Simulation summary

triclinic NiSeO2 in P1, No. 1
functional: r²SCAN+U
modulus of elasticity in shear: 24.1 GPa
Young modulus: 61.2 GPa
Poisson coefficient: 0.27
crystal density: 4.78 g/cc
bulk modulus: 38.4 GPa
elastic anisotropy index Aᵁ: 3.2

monoclinic InKGe2O6 in C2/c, No. 15
functional: r²SCAN
modulus of elasticity in shear: 48.9 GPa
Young modulus: 125 GPa
Poisson coefficient: 0.28
crystal density: 4.89 g/cc
bulk modulus: 96.3 GPa
elastic anisotropy index Aᵁ: 0.24

monoclinic C7H3Cl2N in C2/m, No. 12
functional: r²SCAN+rVV10
modulus of elasticity in shear: 4.5 GPa
Young modulus: 12.0 GPa
Poisson coefficient: 0.33
crystal density: 1.71 g/cc
bulk modulus: 11.3 GPa
elastic anisotropy index Aᵁ: 10

monoclinic Pd4Sr7O15 in Pc, No. 7
functional: r²SCAN
modulus of elasticity in shear: 48.9 GPa
Young modulus: 127 GPa
Poisson coefficient: 0.30
crystal density: 5.80 g/cc
bulk modulus: 106 GPa
elastic anisotropy index Aᵁ: 0.39

cubic Cr3SrO4 in Pm-3n, No. 223
functional: r²SCAN
modulus of elasticity in shear: 88 GPa
Young modulus: 222 GPa

tetragonal GaPd3 in P4/mbm, No. 127
functional: r²SCAN
modulus of elasticity in shear: 55.1 GPa
Young modulus: 149 GPa
Poisson coefficient: 0.35
crystal density: 10.9 g/cc
bulk modulus: 168 GPa
elastic anisotropy index Aᵁ: 0.35

tetragonal MnCu4S4 in I-42m, No. 121
functional: r²SCAN
modulus of elasticity in shear: 33 GPa
Young modulus: 88 GPa

monoclinic Mo6AgTe6 in C2/m, No. 12
functional: r²SCAN+rVV10
modulus of elasticity in shear: 18 GPa
Young modulus: 46 GPa

cubic V2In2O7 in Fd-3m, No. 227
functional: r²SCAN+U+rVV10
modulus of elasticity in shear: 70 GPa
Young modulus: 190 GPa

Ti2V(PO4)3 in R-3c
functional: r²SCAN+U
modulus of elasticity in shear: 67.0 GPa
Young modulus: 174 GPa
Poisson coefficient: 0.30
crystal density: 3.23 g/cc
bulk modulus: 143 GPa
elastic anisotropy index Aᵁ: 0.05

monoclinic Ge5TeSe4 in C2/m, No. 12
functional: r²SCAN
modulus of elasticity in shear: 44.1 GPa
Young modulus: 103 GPa
Poisson coefficient: 0.17
crystal density: 5.78 g/cc
bulk modulus: 52.2 GPa
elastic anisotropy index Aᵁ: 0.93

monoclinic Au4PdTi in C2/m, No. 12
functional: r²SCAN
modulus of elasticity in shear: 47.2 GPa
Young modulus: 129 GPa
Poisson coefficient: 0.37
crystal density: 15.7 g/cc
bulk modulus: 170 GPa
elastic anisotropy index Aᵁ: 0.71